First-principles data

Within HSE, Na3NiIn2O6 (C2/m) is found to have a calculated smallest direct band-gap energy Eg,dir of 2.20 eV.
Rb3BaCe2S6 (C2/m) was studied in r²SCAN+rVV10, where its nearest-neighbour bond length d(Ce–S) equals 2.81 Å, its nearest-neighbour bond length d(Ba–S) equals 3.10 Å and its nearest-neighbour bond length d(Rb–S) equals 3.22 Å.
Within r²SCAN with HSE06 band edges, a nitrogen-on-boron antisite defect in low-pressure magnesium boronitride (defect formation energy minimized over growth conditions) is found to have a formation energy at the VBM for charge state +2 of 2.81 eV, a formation energy at the VBM for charge state +1 of 3.25 eV, a formation energy at the VBM for charge state 0 of 3.78 eV and a formation energy at the VBM for charge state -1 of 6.12 eV.
Carbon in an interstitial position in beta′-Mg9Si5 was studied in the study of a defect (r²SCAN, against HSE06's band edges), where its ΔEf of the defect at midgap under optimal growth conditions for its formation equals 2.17 eV and its energy to form the interstitial from its elemental reservoir at a mid-gap Fermi level equals 1.57 eV.